Calculated properties

* rhombohedral PdPt<sub>2</sub>Bi<sub>2</sub> (R-3m, rhombohedral), -1% biaxial strain in the (0001) plane: GGA-PBEsol lowest optical phonon at the zone centre (negative if imaginary) 82.62 cm⁻¹
* trigonal GaAl<sub>5</sub>SbAs<sub>5</sub> (P3m1, trigonal): SevenNet-l3i5 (machine-learned potential) lowest optical phonon at the zone centre (negative if imaginary) 37.30 cm⁻¹
* tetragonal Rh<sub>2</sub>PtGa (P4/mmm, tetragonal): N12 lowest optical phonon at the zone centre (negative if imaginary) 104.1 cm⁻¹
* GeMo3C3Sn (Amm2): r²SCAN lowest optical phonon at the zone centre (negative if imaginary) 52.52 cm⁻¹